Calculations on AlMo (C2/m) with HSE06 hybrid DFT yield a unit cell volume (12 atoms) of 181.0 Å³.
With SG4, we obtain for ZnHg₂SSe₂ (Cmc2₁) a unit cell volume (Z = 4) of 607.2 Å³.
Calculations on Pb₂Cd₂SnS₅ (I4mm) with HSE06 hybrid DFT yield a unit cell volume (20 atoms) of 483.6 Å³ and a volume per atom of 24.18 Å³.
Calculations on NiCd₂ (Fd3̄m) with r2SCAN meta-GGA yield a unit cell volume of 1624 Å³ and a number of atoms in the cell of 96.
Calculations on FeCu₂Zn (P4mm) with r2SCAN meta-GGA yield a unit cell volume of 48.20 Å³ and a number of formula units Z of 1.
With Stillinger-Weber (force field), we obtain for Cd₂SeTe (Pmn2₁) a unit cell volume of 245.6 Å³ and a number of formula units Z of 2.
Calculations on Cs2Rb2AuBr2Cl (P2/m) with HSE06 hybrid DFT yield a unit cell volume (8 atoms) of 363.0 Å³ and a volume per atom of 45.38 Å³.
Calculations on Ti₃AlC₂ (P6₃/mmc) with OFR2 yield a unit cell volume of 150.7 Å³ and a number of atoms in the cell of 12.
Calculations on Y₃Zr₂N₄ (P3̄m1) with r2SCAN+rVV10 yield a unit cell volume (Z = 1) of 135.9 Å³.
Calculations on InCrAsO₆ (P4₂nm) with r2SCAN+U yield a unit cell volume of 186.7 Å³, a number of formula units Z of 2 and a volume per atom of 10.37 Å³.
Calculations on K2AuAt (P21/m) with r2SCAN+rVV10 yield a unit cell volume of 302.9 Å³ and a number of atoms in the cell of 8.
Calculations on delafossite PtCoO₂ with LAK yield a unit cell volume (hexagonal axes, 12 atoms) of 129.7 Å³ and a volume per atom of 10.81 Å³.
With PET-MAD-S 1.6 (machine-learned potential), we obtain for ordered Zr₂Se₀.₅S₀.₅ (P6̄m2) a unit cell volume of 127.2 Å³ and a number of atoms in the cell of 6.
With r2SCAN meta-GGA, we obtain for Cd2Sn2STe3 (P4/mmm) a unit cell volume of 226.1 Å³ and a number of formula units Z of 1.
Calculations on Bi₆MoO₉Cl₆ (Pc) with r2SCAN+D4 yield a unit cell volume (44 atoms) of 789.4 Å³ and a volume per atom of 17.94 Å³.
With PET-MAD-S 1.6 (machine-learned potential), we obtain for Sc₁₀Ag₈SnSi (I4/mmm) a unit cell volume (40 atoms) of 804.5 Å³ and a volume per atom of 20.11 Å³.